With PET-OMat-S (machine-learned potential), we obtain for Al₄LuO₈Sc (C2/m) a unit cell volume of 314.6 Å³ and a number of atoms in the cell of 28.